Calculated properties

Q: What does r²SCAN with spin–orbit coupling give for electron transport in SiTe2 (silicon ditelluride) (P21/c, no. 14) (remark: The undoped crystal's own electrons and holes change the coefficient by 10 μV/K or more up to 10¹⁸ per cm³ at 900 K, and the second set's often at heavier doping and lower temperature too. Those values hang on the gap, and on giving electrons and holes the same relaxation time. r2SCAN usually makes a gap too narrow. HSE06 gives these bands a gap of 1.17 eV)?
A: The Seebeck coefficient at 300 K (doping 1e+18 per cm³) is -459 μV/K, the Seebeck coefficient at 300 K (doping 1e+19 per cm³) is -265 μV/K, the Seebeck coefficient at 300 K (doping 1e+20 per cm³) is -100 μV/K and the Seebeck coefficient at 300 K (doping 1e+21 per cm³) is -30 μV/K.